Computed values

According to N12, Ta₂TiWCo₈ in No. 115 (6 GPa) has a R(589 nm) of 60.50 %, an index of refraction at 589 nm of 2.992, an extinction coefficient κ (λ = 589 nm) of 3.790, an index of refraction at 193 nm of 0.950 and an extinction coefficient κ (λ = 193 nm) of 2.480.
At the r²SCAN level, Ta₅AlP₂ in No. 140 shows a Vzz at the Al nucleus of 0.71 ×10²¹ V/m², an electric field gradient asymmetry η at the aluminum nucleus of 0.00, a modulus of the aluminum nuclear quadrupole coupling e²Qq/h of 2.52 MHz, a highest ν_NQR(Al) of 0.757 MHz, a Vzz at the P nucleus of 1.91 ×10²¹ V/m² and an electric field gradient asymmetry η at the phosphorus nucleus of 0.15.
According to r2SCAN+rVV10, Ba₆Ag₂Ga in No. 69 has a monolayer thickness between outermost atomic centers of 3.85 Å, a d_interlayer (bulk) of 7.63 Å and a shortest interlayer contact of 4.77 Å.
At the HSE06 level, Ca₂NF in No. 166 shows a calculated energy band gap of 3.10 eV.
At the r2SCAN shifted to the HSE06 gap level, LiSrTa2O6(OH) in Ama2 shows a refractive index in the long-wavelength limit of 1.97, a high-frequency dielectric constant ε∞ of 3.88, an index of refraction at 589 nm of 2.01, a double refraction at long wavelengths of 0.019, a Δn at 589 nm of 0.027 and an Abbe's number of 31.
According to r²SCAN, Ag₃NbSe₂Te₂ in No. 35 has a static dielectric constant of 6.5.
According to r²SCAN, Ca2CoSi2 in C2/m has a highest spin moment in any atom-centred sphere of 0.92 Bohr magnetons.
According to r2SCAN+rVV10, Ag₂HgGeTeS₃ in No. 8 has a single-crystal elastic constant C11 of 87.3 GPa, a single-crystal elastic constant C12 of 27.8 GPa, a single-crystal elastic constant C13 of 45.4 GPa, a single-crystal elastic constant C22 of 69.5 GPa, a single-crystal elastic constant C23 of 39.0 GPa and a single-crystal elastic constant C33 of 61.6 GPa.
At the r2SCAN+rVV10 level, a-Si₀.₅₃Al₀.₂₄B₀.₁₈Zr₀.₀₅O₁.₂₅₈N₀.₃₅₅ (remark: a learned potential made the glass) shows a harmonic cV at 100 K of 0.237 J g⁻¹ K⁻¹, a harmonic cV at 150 K of 0.387 J g⁻¹ K⁻¹, a harmonic cV at 200 K of 0.518 J g⁻¹ K⁻¹, a harmonic cV at 250 K of 0.630 J g⁻¹ K⁻¹, a harmonic cV at 300 K of 0.725 J g⁻¹ K⁻¹ and a harmonic cV at 400 K of 0.867 J g⁻¹ K⁻¹.
According to r²SCAN, Sc₈SbAs₃Te₄ in No. 166 has a real part of the dielectric function at 633 nm of 6.7 and an ε2 at 633 nm of 8.4.
According to r2SCAN+rVV10, Rb₂ZrCl₈ in No. 12 has a distance to the convex hull of 70 meV atom⁻¹, an atomization energy per atom of 3.54 eV/atom and a crystallographic density Dx of 2.61 g/cm³.
According to r²SCAN, Y2NiAl4Si2 in I4/mmm has a compression modulus of 101 GPa.
At the HSE06 + SOC level, conduction electrons in PdSnSe₄ in No. 12 shows a peak thermoelectric power factor per relaxation time at 300 K for a thermopower magnitude of 100 μV/K or more of 21 ×10¹⁰ W/(m K² s).
According to r2SCAN+rVV10, TiCoAl in No. 107 (-1% [001] uniaxial strain) has an atomic volume of 13.3 Å3/atom.
At the HSE06 level, SrMg3PbN4 in Cm shows a calculated smallest direct gap of 1.359 eV.
According to r²SCAN, Co₃Ru in No. 139 has an interband ε2 at 3 eV of 23 and an interband ε2 at 5 eV of 5.8.
Experiment gives ScPt (Pm-3m) a band gap of 0 eV (CsCl type, a metal, no gap). According to r²SCAN, B2 ScPt in Pm-3m has a calculated energy band gap of 0.00 eV.
Measurements on unstrained NbO (NaCl type, Pm-3m) find a band gap of 0 eV (a metal, no gap). According to HSE06, NbO in No. 221 (under biaxial strain of +3% in the (110) plane) has a calculated energy band gap of 0.00 eV.
According to r²SCAN, Ti₄CrTe₂ in No. 140 has a modulus of rigidity (G) of 55 GPa and a Young modulus of 137 GPa.
At the r2SCAN+U level, Sr₂YAlCr₂O₇ in No. 46 shows an electron band mass of 0.88 m_e.
At the r²SCAN level, MgNiAl₃ in No. 11 shows a compression modulus of 87 GPa.
At the HSE06 level, holes trapped by the film itself in hydrogenated amorphous silicon, with 10% H (remark: this method failed its lab check in oxides; a learned potential made the glass) shows a σ of ε(+1/0) − E_VBM over sites of 0.11 eV.
At the r²SCAN level, LiGeBO4 in I-4 shows a modulus of the germanium nuclear quadrupole coupling e²Qq/h of 14.0 MHz, a highest ν_NQR(Ge) of 2.33 MHz, a Vzz at the B nucleus of -0.037 ×10²¹ V/m², an electric field gradient asymmetry η at the boron nucleus of 0.00, a modulus of the boron nuclear quadrupole coupling e²Qq/h of 0.036 MHz and a highest ν_NQR(B) of 0.018 MHz.
At the r2SCAN+rVV10 with HSE06 band edges level, F-43m InP(100) on Fm-3m SrO(100) shows a barrier height for holes going from InP to SrO of 2.06 eV and a barrier height for electrons going from SrO to InP of -1.34 eV.